Simulation summary

YMn2Ge2 (I4/mmm, no. 139) | r2SCAN meta-GGA | total magnetic moment 0.00 μB per formula unit
Mn4Fe3Sb3 (R3m, no. 160) | r2SCAN+rVV10 | total spin moment 18.88 μB/formula unit
Sc10RuPd3 (P6_3/mmc, no. 194) | r2SCAN meta-GGA | total spin moment 0.88 μB per formula unit
RuCoCdAl (P4mm, no. 99) | optB88-vdW (remark: another spin order may be lower) | magnetic moment per formula unit 1.08 μB
BaDy2NiO5 (Immm, no. 71) | HSE06 hybrid DFT (remark: other calculations of this phase find no net moment) | magnetic moment per formula unit 12.00 μB
Sr2Pt4As3 (I-4m2) | r2SCAN meta-GGA | total magnetic moment 0.00 μB/formula unit
MgHgS2 (Pna21) | r2SCAN+rVV10 | net magnetic moment 0.00 μB/formula unit
MgCoGe2O6 (C2/c) | r2SCAN+U | net moment 0.00 μB/formula unit
Fe4SnSe3S2 (P4/nmm, no. 129) | r2SCAN+rVV10 | magnetic moment 0.00 μB/formula unit
BiSnTe (Imm2, no. 44) | r2SCAN meta-GGA | total magnetic moment 0.00 μB per formula unit
MnCo2In (Fm-3m, no. 225) | PBEsol+SOC (remark: other calculations of this phase find no net moment) | magnetic moment per formula unit 4.57 μB
TaCo3 (R-3m, no. 166) | r2SCAN meta-GGA | net magnetic moment per f.u. 1.9 Bohr magnetons